Calculated properties

monoclinic Ba2CuZnMn2F14 (C2/c) by r2SCAN+U → absolute difference between majority- and minority-spin VBM energies 1.36 eV, energy of the other spin channel's band edge above the conduction band minimum 2.01 eV
trigonal PbNiMo2O8 (P-3m1) by r2SCAN+U → absolute difference between majority- and minority-spin VBM energies 0.14 eV, energy of the other spin channel's band edge above the conduction band minimum 0.05 eV
monoclinic Li2CrVO4 (P2/m) by r2SCAN+U → absolute difference between majority- and minority-spin VBM energies 0.72 eV, energy of the other spin channel's band edge above the conduction band minimum 0.95 eV
monoclinic Na2CrF4 (P21/c) by r2SCAN+U → absolute difference between majority- and minority-spin VBM energies 4.86 eV, energy of the other spin channel's band edge above the conduction band minimum 0.02 eV
trigonal TlScPuBr6 (P-31c) by r2SCAN+U → absolute difference between majority- and minority-spin VBM energies 3.12 eV, energy of the other spin channel's band edge above the conduction band minimum 0.22 eV
EuSc(BO3)2 (R-3) by DFT-r2SCAN → absolute difference between majority- and minority-spin VBM energies 0.47 eV, energy of the other spin channel's band edge above the conduction band minimum 3.89 eV
orthorhombic RbLiPu2S4 (Cmcm) by DFT-r2SCAN → absolute difference between majority- and minority-spin VBM energies 1.79 eV, energy of the other spin channel's band edge above the conduction band minimum 0.94 eV
rhombohedral MnFe2Sb2(PO4)6 (R-3) by r2SCAN+U → absolute difference between majority- and minority-spin VBM energies 0.24 eV, energy of the other spin channel's band edge above the conduction band minimum 1.30 eV
K6FeCl8 (Immm) by r2SCAN+U+rVV10 → absolute difference between majority- and minority-spin VBM energies 0.86 eV, energy of the other spin channel's band edge above the conduction band minimum 0.60 eV
Cu6OF11 (P1) by DFT-r2SCAN → absolute difference between majority- and minority-spin VBM energies 0.03 eV, energy of the other spin channel's band edge above the conduction band minimum 0.74 eV